Within r2SCAN+rVV10, GaN(11-20) [P6₃mc] grown on PrAlO₃(01-12) [R-3c] is found to have a shortest distance across of 1.87 Å.
Ag(100) [Fm-3m] grown on Ca₂PI(10-14) [R-3m], fit 2 was studied in r2SCAN+rVV10, where its shortest distance across equals 2.53 Å and its interface dipole equals 1.14 eV.
Within r2SCAN+rVV10, Re(0001) [P6₃/mmc] grown on ZnF₂(101) [P4₂/mnm] is found to have a shortest distance across of 2.18 Å and an interface dipole of -0.56 eV.
Ti(10-11) [P6₃/mmc] grown on CdS(110) [F-43m] was studied in r2SCAN+rVV10, where its shortest distance across equals 2.31 Å and its interface dipole equals -0.831 eV.
Within r2SCAN+rVV10, Ca(111) [Fm-3m] grown on CaSnF₆(01-12) [R-3] is found to have a shortest distance across of 2.20 Å and an interface dipole of -0.189 eV.
Within r2SCAN+rVV10, I-42d ZnSnAs2(100) on F-43m CuI(100), fit 2 is found to have a shortest distance across of 2.30 Å.
Within r2SCAN+rVV10, NbP(101) [I4₁md] grown on Ba₃As₂O₈(0001) [R-3m] is found to have a shortest distance across of 3.37 Å and an interface dipole of 0.951 eV.
ScB₂(10-11) [P6/mmm] grown on GaAsO₄(01-12) [P3₁21] was studied in r2SCAN+rVV10, where its shortest distance across equals 1.37 Å.
Within r2SCAN+rVV10, Co₂Si(100) [Pnma] grown on CdS(11-20) [P6₃mc] is found to have a shortest distance across of 2.17 Å and an interface dipole of -0.499 eV.
Pm-3m MgAg(100) on R-3m ScAlCO(01-12) was studied in r2SCAN+rVV10, where its shortest distance across equals 2.12 Å and its interface dipole equals 0.74 eV.
Within r2SCAN+rVV10, Hf₅Al₃N(10-10) [P6₃/mcm] grown on BeTe(110) [F-43m] is found to have a shortest distance across of 2.37 Å and an interface dipole of 0.177 eV.
Within r2SCAN+rVV10, TaB₂(10-12) [P6/mmm] grown on InGaSb₂(001) [P-4m2] [zincblende (100)] is found to have a shortest distance across of 2.28 Å and an interface dipole of 0.06 eV.